Computed values

Within r²SCAN, 2H-chromium diselenide is found to have a paramagnetic Curie temperature θ$_p$ of -875 K.

Within r²SCAN, MnO$_6$RhSn in P4$_2$nm is found to have a paramagnetic Curie temperature θ$_p$ of -132 K.

Within r2SCAN+U, GeO$_6$TiV in P4$_2$nm is found to have a paramagnetic Curie temperature θ$_p$ of -22 K.